DFT results

compound  symmetry  system  functional  result
Ca2Cu4Te3Se  Cm, No. 8  at 3 GPa  SevenNet-l3i5 (machine-learned potential)  lowest optical phonon frequency at Γ (imaginary shown as negative) 35.21 1/cm
Heusler ScCu2In  Fm-3m, No. 225  +1% biaxial strain in the (001) plane  r2SCAN  lowest optical phonon frequency at Γ (imaginary shown as negative) 111.4 1/cm
Cs5H3F2  C2/m  +2.4% biaxial strain in the (001) plane  r2SCAN  lowest optical phonon frequency at Γ (imaginary shown as negative) 33.59 1/cm; average ε∞ 2.600; directionally averaged long-wavelength refractive index 1.613
Te2SeSO8  Cm, No. 8  +3% biaxial strain in the (010) plane  r2SCAN  lowest optical phonon frequency at Γ (imaginary shown as negative) -78.23 1/cm; average ε∞ 4.054; directionally averaged long-wavelength refractive index 2.013
CaMg2N2O8  P-3, No. 147  -  PBEsol  lowest optical phonon frequency at Γ (imaginary shown as negative) -153.0 1/cm; average ε∞ 2.715; directionally averaged long-wavelength refractive index 1.648; refractive index difference ne − no -0.003
ordered SrS0.25Se0.75  Cmmm, No. 65  -  PET-OMat-S (machine-learned potential)  lowest optical phonon frequency at Γ (imaginary shown as negative) 69.98 1/cm
MgNb2Ni3  P4/mmm, No. 123  +0.8% biaxial strain in the (001) plane  PET-OMAD-S (machine-learned potential)  lowest optical phonon frequency at Γ (imaginary shown as negative) 87.04 1/cm
Rb2PdO2  Cmc21, No. 36  -  r2SCAN  lowest optical phonon frequency at Γ (imaginary shown as negative) 18.37 1/cm
Ba2TiTaO6  Fm-3m, No. 225  -  r2SCAN  lowest optical phonon frequency at Γ (imaginary shown as negative) 127.6 1/cm
LiBiF6  P312  -  LDA  lowest optical phonon frequency at Γ (imaginary shown as negative) 114.6 1/cm
NaICl2  C2/c  -1% biaxial strain in the (001) plane  MACE-MPA-0 (machine-learned potential)  lowest optical phonon frequency at Γ (imaginary shown as negative) 34.13 1/cm
HgN2  C2/m, No. 12  -  r2SCAN  lowest optical phonon frequency at Γ (imaginary shown as negative) -48.88 1/cm
Ca2Al2O5  Ima2, No. 46  -  PBEsol  lowest optical phonon frequency at Γ (imaginary shown as negative) 152.2 1/cm; average ε∞ 3.473; directionally averaged long-wavelength refractive index 1.864
Sr2As2O2Te3  C2/m, No. 12  -  HSE06  lowest optical phonon frequency at Γ (imaginary shown as negative) -91.55 1/cm
MoCo2  Cmcm, No. 63  -  r2SCAN  lowest optical phonon frequency at Γ (imaginary shown as negative) 123.6 1/cm
PbO2  I41/amd, No. 141  -1.5% biaxial strain in the (100) plane  PBEsol  lowest optical phonon frequency at Γ (imaginary shown as negative) 73.96 1/cm
ScSb2S4Br  C2/m, No. 12  -  PET-MAD-S 1.6 (machine-learned potential)  lowest optical phonon frequency at Γ (imaginary shown as negative) 33.89 1/cm
InGaAlN3  P3m1, No. 156  -  PET-OMAD-S (machine-learned potential)  lowest optical phonon frequency at Γ (imaginary shown as negative) 88.59 1/cm
skippenite (Bi2Se2Te)  R-3m, No. 166  +1.5% biaxial strain in the (0001) plane, other dimensions held  r2SCAN+D3(BJ)  lowest optical phonon frequency at Γ (imaginary shown as negative) 40.26 1/cm
HgAlTlSnBr4  Cm, No. 8  -  r2SCAN  lowest optical phonon frequency at Γ (imaginary shown as negative) -30.06 1/cm
Ti3C  R-3c, No. 167  on the lattice of Ti3O  MACE-MPA-0 (machine-learned potential)  lowest optical phonon frequency at Γ (imaginary shown as negative) 118.2 1/cm
ordered Hf0.5Ti0.5Ru  Fm-3m, No. 225  +2.4% biaxial strain in the (001) plane  SevenNet-0 (machine-learned potential)  lowest optical phonon frequency at Γ (imaginary shown as negative) 72.66 1/cm
PtPbBiO6  P312, No. 149  -1.2% biaxial strain in the (0001) plane  HSE06  lowest optical phonon frequency at Γ (imaginary shown as negative) 84.90 1/cm
Mg3Te2S  Cc  +0.75% biaxial strain in the (001) plane  PBEsol  lowest optical phonon frequency at Γ (imaginary shown as negative) 42.69 1/cm; average ε∞ 5.304; directionally averaged long-wavelength refractive index 2.303